Computed values

iodine dioxide (space group Fdd2) by r2SCAN+D4 => unit cell volume 896.2 Å³, number of atoms in the cell 48
spinel CaY2S4 by r2SCAN meta-GGA => unit cell volume (56 atoms) 1515 Å³, volume per atom 27.05 Å³
Sr2RhAg (space group P4/mmm) by MS2 => unit cell volume 104.8 Å³, number of atoms in the cell 4
Co4Al2SiGe3 (space group Cm) by PET-OMat-S (machine-learned potential) => volume of the conventional unit cell 267.5 Å³, number of formula units Z 2
Cu3PSb (space group P-6m2) by revPBE+D3(BJ) => cell volume V (5 atoms) 89.49 Å³
Ga2B2N3P (space group Cm) by PET-MAD-S 1.6 (machine-learned potential) => conventional cell volume 162.9 Å³, number of atoms in the cell 16
MgCd3S4 (space group P-43m) by HSE06 hybrid DFT => unit cell volume 197.7 Å³, number of formula units Z 1
Be3ZnO4 (space group Amm2) by SevenNet-0 (machine-learned potential) => unit-cell volume 137.8 Å³, number of formula units Z 2
La2Zr2O5Te2 (space group I4/mmm) by HSE06 hybrid DFT => unit cell volume 462.2 Å³, number of formula units Z 2
CaCo5 (space group P6/mmm) by PET-OMat-S (machine-learned potential) => unit cell volume 83.94 Å³, number of atoms in the cell 6
Rb3K3Ag2O2 (space group P-4m2) by DFT (PBE) => unit cell volume 339.8 Å³, number of formula units Z 1
B1 lead selenide by r2SCAN meta-GGA => unit-cell volume (8 atoms) 234.9 Å³
NaKInGaF6 (space group F-43m) by DFT (PBEsol) => unit cell volume 578.6 Å³, number of formula units Z 4, volume per atom 14.46 Å³
Pd2PtNi5 (space group Cmmm) by MACE-MPA-0 (machine-learned potential) => unit cell volume 204.2 Å³, number of formula units Z 2, volume per atom 12.76 Å³
Na2H2Te (space group C2/c) by PET-OMat-S (machine-learned potential) => conventional cell volume (Z = 4) 411.6 Å³
Sn6CuAg5 (space group R-3) by DFT (PBEsol) => unit cell volume (hexagonal axes) 785.1 Å³, number of formula units Z 3, volume per atom 21.81 Å³
antimony telluride (space group C2/m) by DFT-LDA => unit cell volume 321.3 Å³, number of formula units Z 2
YScInN3 (space group P3m1) by PET-OMAD-S+D3(BJ) (machine-learned potential) => unit cell volume 74.02 Å³, number of formula units Z 1, volume per atom 12.34 Å³
ferruccite (NaBF4) (space group Cmcm) by rev-vdW-DF2 => cell volume V 288.2 Å³, number of formula units Z 4, volume per atom 12.01 Å³
calcium strontium orthosilicate (space group Cmcm) by DFT (PBEsol) => unit-cell volume 315.7 Å³, number of atoms in the cell 28
In3GaP4 (space group P-43m) by r2SCAN meta-GGA => conventional cell volume (8 atoms) 194.3 Å³, volume per atom 24.29 Å³
TlV2O5 (space group Pmmn) by r2SCAN meta-GGA => volume of the conventional unit cell 242.4 Å³, number of atoms in the cell 16
ferroelectric LiTaO3 (space group R3c) by SevenNet-0+D3(BJ) (machine-learned potential) => unit-cell volume (hexagonal axes) 317.6 Å³, number of formula units Z 6
diamond-cubic germanium by CHGNet 0.3.0 (machine-learned potential) => cell volume (8 atoms) 191.0 Å³